Calculated properties

Task: estimate the DFT (r2SCAN) result for K6MgO4 (P63mc).
Answer: band center of the strongest IR absorption 431 cm⁻¹, highest infrared intensity among the vibrational modes 925 km/mol, total intensity of the IR-active modes 3791 km/mol and wavenumber of the highest-lying longitudinal polar phonon 516 cm⁻¹

Q: What does DFT (r2SCAN) give for Co3 Hf2 Ru1 (R-3m, #166)?
A: The magnitude of the Hf spin magnetic moment with spin-orbit coupling is 0.22 μ_B, the magnitude of the Co spin magnetic moment with spin-orbit coupling is 1.59 μ_B, the magnitude of the Ru spin magnetic moment with spin-orbit coupling is 0.56 μ_B and the total spin magnetic moment with spin-orbit coupling is 4.30 μB per formula unit.

Task: estimate the PBEsol+D3(BJ) result for Ga1 K1 O1 Te1 (Pmm2, #25).
Answer: formation energy from the elements -1.04 eV/atom

Task: estimate the r2SCAN+rVV10 result for Ta6S(10-1) covered by Ir3Si(001).
Answer: work of separation 5.26 J/m^2, shortest film–substrate distance 2.28 angstrom and work function of Ir3Si minus that of Ta6S 1.53 eV

Q: What does r2SCAN shifted to the HSE06 gap give for Cu1 Ga2 Na1 Se4 (I-4, #82)?
A: The static refractive index n(0) is 2.53, the ε_inf is 6.41, the real part of the complex refractive index at 589 nm is 2.89, the long-wavelength birefringence is 0.056, the birefringence at 589 nm is 0.162 and the photon energy hν at the 1 per micron onset of direct absorption is 1.93 eV.

Task: estimate the DFT (r2SCAN) result for Dy2S3 (dysprosium(III) sulfide) (Pnma, #62).
Answer: band center of the strongest IR absorption 205 cm⁻¹, highest infrared intensity among the vibrational modes 598 km/mol, total intensity of the IR-active modes 2451 km/mol and wavenumber of the highest-lying longitudinal polar phonon 345 cm⁻¹

Task: estimate the DFT (r2SCAN) result for Ca1 Mg2 Pd1 (Cmcm, #63).
Answer: crystallographic density D_x 3.51 g/cm³, signed distance to the hull of all other phases (positive above) -10 meV/atom, cohesive energy of the solid 2.88 eV/atom and electronic DOS g(E_F) 0.54 per eV per atom

Task: estimate the DFT (r2SCAN) result for Am1 La3 Li2 O12 Sb2 (P1, #1).
Answer: net magnetization 0.30 μ_B/atom

Q: What does DFT (r2SCAN) give for ordered LaNiSb0.5P0.5 (P-6m2, #187)?
A: The maximum ρλ over the transport axes is 58.0 ×10⁻¹⁶ Ω m².

Task: estimate the r2SCAN+rVV10 result for the 189Os Mössbauer effect in Mn1 O8 Os2 (P-1, #2).
Answer: δ(Os) relative to the ¹⁸⁹Ir source -1.86 mm/s

Task: estimate the r2SCAN+rVV10 result for ordered ZnTe0.5Se0.5 (102) (I-42d, #122) (terminated by Zn over Zn2Te2Se2, from the bulk band edges).
Answer: surface ionisation energy 5.61 eV

Task: estimate the DFT (r2SCAN) result for L12 LuAl3 (110) (Pm-3m, #221) (terminated by half a plane of Al over LuAl).
Answer: workfunction 3.96 eV

Task: estimate the r2SCAN+U result for Cu2AsPO7 (Cm).
Answer: Cu 3d electron count per atom (filled states) 9.2, copper 3d band centre (filled states only, valence band top at zero) -2.98 eV, As 4s electron count per atom (filled states) 0.5, arsenic 4s band centre (filled states only, valence band top at zero) -9.27 eV, As 4p electron count per atom (filled states) 1.2 and arsenic 4p band centre (filled states only, valence band top at zero) -5.38 eV

Q: What does HSE06 + SOC give for CB electrons in ordered Mg0.5Zn0.5GeO3 (C2/c, #15)?
A: The (PF/τ)_max (300 K) is 2.4 ×10¹⁰ W/(m K² s), the (PF/τ)_max (600 K) is 6.7 ×10¹⁰ W/(m K² s) and the (PF/τ)_max (900 K) is 12 ×10¹⁰ W/(m K² s).

Task: estimate the DFT (r2SCAN) result for ordered K0.25Na0.75AlGeO4 (P2_1, #4).
Answer: minimum aluminum–oxygen bond distance d_min 1.74 angstrom, minimum germanium–oxygen bond distance d_min 1.74 angstrom, minimum sodium–oxygen bond distance d_min 2.37 angstrom and minimum potassium–oxygen bond distance d_min 2.84 angstrom

Task: estimate the r2SCAN shifted to the HSE06 gap result for Ba1 Lu2 O5 Pd1 (P4/mbm, #127).
Answer: photon energy hν at the 1 per micron onset of direct absorption 3.92 eV, calculated excess of the optical onset over the energy gap 0.21 eV, photon energy hν at the 10 per micron onset of direct absorption 4.23 eV, direct-transition absorption coefficient α(589 nm) 0.00 per μm and ideal solar conversion efficiency of a 0.5 micron thick PV cell without phonon-assisted absorption 0.1 %

Q: What does hybrid DFT (HSE06) give for a slab model of the (001) surface of Lu2 O5 Zr1 (~11 Å thick, indexed on the ordered crystal's axes)?
A: The ionisation energy is 5.58 eV.

Q: What does a dielectric-dependent hybrid + SOC give for β-Al0.25In0.5Ga1.25O3/β-Al0.25Ga1.75O3 on β-Ga2O3(010)?
A: The CBO (β-Al0.25Ga1.75O3 − β-Al0.25In0.5Ga1.25O3) is 0.536 eV, the calculated band gap of β-Al0.25In0.5Ga1.25O3 is 4.582 eV and the calculated band gap of β-Al0.25Ga1.75O3 is 5.240 eV.

Task: estimate the DFT-PBEsol result for Fe4 Nb1 Sn2 Ti1 (P4/mmm, #123).
Answer: shear modulus G 81 GPa and modulus of elasticity 214 GPa

Task: estimate the r2SCAN+rVV10 result for Bi1 Ge2 Sr2 (P4/mbm, #127).
Answer: real dielectric function ε_1(633 nm) -1.2 and imaginary permittivity ε″ at 633 nm 21

Task: estimate the DFT (r2SCAN) result for Al1 Li1 Ni1 Sc1 (F-43m, #216).
Answer: C44 62.08 GPa, VRH Poisson's ratio 0.252, longitudinal sound velocity v_l (polycrystalline) 6.561 km s⁻¹, polycrystalline transverse sound velocity 3.780 km s⁻¹ and Debye characteristic temperature from elastic data 512.0 K

Q: What does DFT (r2SCAN) give for Sc3 Se1 (130) (Cmcm, #63)?
A: The γ_surf is 1.08 J/m^2.

Q: What does DFT (r2SCAN) give for Ca2 Ga3 Ir2 Zn1 (Cm, #8)?
A: The density of states at the Fermi level is 0.48 per eV per atom.

Task: estimate the DFT (r2SCAN) result for Ca4 Pt1 Zn3 (Pmm2, #25).
Answer: density of states at the Fermi level 0.66 per eV per atom

Task: estimate the DFT (r2SCAN) result for a Li–Cu defect pair (Li_i–Cu_Ga) in zinc-blende gallium arsenide (F-43m, #216).
Answer: complex binding energy (Cu_Ga′ + Li_i• → (Cu_Ga-Li_i)×, > 0 is attractive) 0.55 eV and complex binding energy (Cu_Ga′′ + Li_i• → (Cu_Ga-Li_i)′, > 0 is attractive) 0.84 eV

Q: What does Boltzmann equation in r2SCAN, with Be's mass set to 65.4 give for Be1 O2 Zn1 (I-42d, #122) (temperature: 300, mass of: Be, mass: 65.4)?
A: The directionally averaged κ_L at 300 K from the r2SCAN phonon BTE with one element's mass altered is 29.79 W/m·K, the maximum directional κ_L at 300 K from the r2SCAN phonon Boltzmann transport equation with one element's mass modified is 31.70 W/m·K, the r2SCAN BTE phonon thermal conductivity κ_ph in the direction of poorest heat conduction at 300 K, with one element assigned a different mass is 25.98 W/m·K, the r2SCAN-BTE phonon thermal conductivity anisotropy factor (highest/lowest direction) at 300 K after changing the atomic mass of one element is 1.22, the r2SCAN BTE isotope-pure κ_ph at T = 300 K, averaged over directions, with one element assigned a different mass is 31.08 W/m·K and the r²SCAN BTE mode-averaged phonon linewidth normalized by frequency at 300 K with mass substitution on one element is 1.21 %.

Q: What does DFT (r2SCAN) give for Ag1 Au2 F8 K1 (I-4, #82)?
A: The electron mass m* in the basal (ab) plane is 2.8 m_0.

Q: What does r2SCAN+U give for C2 Fe1 O6 Tl1 (R-3, #148)?
A: The electron effective mass is 8.00 m_0.

Task: estimate the DFT (r2SCAN) result for Nb5 O1 Pt3 (P6_3/mcm, #193).
Answer: interband imaginary permittivity ε″ at 3 eV 21 and interband imaginary permittivity ε″ at 5 eV 11

Q: What does r2SCAN+rVV10 with HSE06 band edges give for Se-site N in As4 Se8 Si1 (F-43m, #216) (Wyckoff position 16e (0.12, 0.12, 0.12), at the chemical potential limit most favorable to the defect)?
A: The E_f(q = +1, E_F = E_VBM) is 3.32 eV, the E_f(q = 0, E_F = E_VBM) is 2.63 eV and the E_f(q = -1, E_F = E_VBM) is 2.64 eV.

Q: What does DFT (r2SCAN) give for RbCO2N4 (C2/c)?
A: The minimum oxygen–nitrogen bond distance d_min is 1.25 angstrom, the NN N–N separation is 1.31 angstrom, the minimum carbon–nitrogen bond distance d_min is 1.35 angstrom and the minimum rubidium–oxygen bond distance d_min is 2.85 angstrom.

Task: estimate the DFT (r2SCAN) result for NbPd2 (Immm) (remark: metallic, and in good metals electrons carry most of the heat).
Answer: electronic thermal conductivity from the Wiedemann–Franz law at 300 K 59 W/m·K, ratio of bulk modulus to shear modulus 2.65, longitudinal acoustic velocity 5.41 km s⁻¹, S-wave velocity V_S 2.71 km s⁻¹, average sound velocity 3.04 km s⁻¹, Debye temperature T_D 362 K and glass limit of κ_lat 0.97 W/m·K